Sc3Ir2Au (space group P4/mmm) was studied in DFT (r2SCAN), where its DOS at EF equals 0.37 per eV per atom.

Ti3Rh2 (space group P4/mmm) was studied in DFT (r2SCAN), where its DOS at EF equals 0.92 per eV per atom.

Ca9In3O2 (space group C2/m) was studied in DFT (r2SCAN), where its DOS at EF equals 0.32 per eV per atom.

Pd15PtZn4 (space group P4/mmm) was studied in DFT (r2SCAN), where its DOS at EF equals 1.20 per eV per atom.

LuCd2 (space group P6/mmm) was studied in DFT (r2SCAN), where its DOS at EF equals 0.57 per eV per atom.

Within DFT (r2SCAN), BaAg4In (space group F-43m) is found to have a DOS at EF of 0.44 per eV per atom.

Ti2Ga3 (space group P4/m) was studied in DFT (r2SCAN), where its DOS at EF equals 0.52 per eV per atom.

Sr2Ag4Sb3As (space group P-4m2) was studied in r2SCAN+rVV10, where its DOS at EF equals 0.30 per eV per atom.

YbPdTl (space group P-62m) was studied in DFT (r2SCAN), where its DOS at EF equals 0.82 per eV per atom.

TiPdPt (space group Pnma) was studied in DFT (r2SCAN), where its DOS at EF equals 0.56 per eV per atom.

Within DFT (r2SCAN), Cr2Al (space group I4/mmm) is found to have a DOS at EF of 0.093 per eV per atom.

V2CrNi (space group P4/mmm) was studied in DFT (r2SCAN), where its DOS at EF equals 0.53 per eV per atom.

Within DFT (r2SCAN), LaSnOS2 (space group P4/nmm) is found to have a DOS at EF of 0.22 per eV per atom.

Within DFT (r2SCAN), Ta4Rh5Ir4 (space group I4/m) is found to have a DOS at EF of 0.65 per eV per atom.

Within r2SCAN+rVV10, GdI (space group R-3m) is found to have a DOS at EF of 0.20 per eV per atom.

Within DFT (r2SCAN), CoNiZnAl (space group P4mm) is found to have a DOS at EF of 0.30 per eV per atom.

Within r2SCAN+rVV10, CoSeI (space group Pmmn) is found to have a DOS at EF of 0.27 per eV per atom.

Ca2Rh3Ir3B4 (space group P2/m) was studied in DFT (r2SCAN), where its DOS at EF equals 0.17 per eV per atom.

FeRhPt2 (space group P4/mmm) was studied in DFT (r2SCAN), where its DOS at EF equals 0.63 per eV per atom.

Within DFT (r2SCAN), Y2ZrZn3 (space group P-3m1) is found to have a DOS at EF of 0.53 per eV per atom.

Zr2WRu5B2 (space group P4/mbm) was studied in DFT (r2SCAN), where its DOS at EF equals 0.22 per eV per atom.

ScIrPtIn (space group I-4m2) was studied in DFT (r2SCAN), where its DOS at EF equals 0.24 per eV per atom.

Within DFT (r2SCAN), MgIn2GaSn2 (space group Ibam) is found to have a DOS at EF of 0.32 per eV per atom.

PtCu14Au (space group Amm2) was studied in DFT (r2SCAN), where its DOS at EF equals 0.29 per eV per atom.

V4GeSiN2 (space group P-6m2) was studied in DFT (r2SCAN), where its DOS at EF equals 0.48 per eV per atom.

Pd6Cu2Ag (space group Fmmm) was studied in DFT (r2SCAN), where its DOS at EF equals 0.83 per eV per atom.

Within DFT (r2SCAN), ZrNb3Mn8 (space group Cm) is found to have a DOS at EF of 0.77 per eV per atom.

Y2PtGeSi (space group C2/m) was studied in DFT (r2SCAN), where its DOS at EF equals 0.54 per eV per atom.

Within DFT (r2SCAN), Ni3Al7 (space group Im-3m) is found to have a DOS at EF of 0.26 per eV per atom.

TiAgIn (space group Cmcm) was studied in DFT (r2SCAN), where its DOS at EF equals 0.42 per eV per atom.

Within DFT (r2SCAN), CrFe3Al2 (space group Cmmm) is found to have a DOS at EF of 0.62 per eV per atom.

YZr4Rh5 (space group P4/mmm) was studied in DFT (r2SCAN), where its DOS at EF equals 0.72 per eV per atom.